Crystal & Space group & Method & Remark & Result \\
\hline
CsTlTeSe4 & Cm & DFT (PBEsol) & - & conventional cell volume (Z = 2) 437.9 Å³ \\
Al₂Mn₃Si & #65 & DFT (PBEsol) & - & unit-cell volume (Z = 2) 145.7 Å³ \\
AsF₄O₄P₃ & #1 & r2SCAN+D3(BJ) & - & unit cell volume 190.1 Å³; number of formula units Z 1 \\
Cs2RbGaF6 & R-3 & r2SCAN meta-GGA & doubtful & volume of the conventional unit cell (hexagonal axes) 575.4 Å³; number of atoms in the cell 30 \\
Al₁₆CdPb₇Te₃₂ & #97 & HSEsol & - & unit cell volume 3448 Å³; number of formula units Z 2 \\
magnesium germanium nitride (MgGeN₂) & #166 & HSE06 hybrid DFT & - & unit cell volume (hexagonal axes, 12 atoms) 167.4 Å³ \\
BrCl₂Rb & #166 & r2SCAN meta-GGA & - & cell volume V (hexagonal axes, Z = 3) 366.8 Å³ \\
CoIn₂MnO₆ & #14 & r2SCAN+U & - & cell volume (20 atoms) 211.8 Å³; volume per atom 10.59 Å³ \\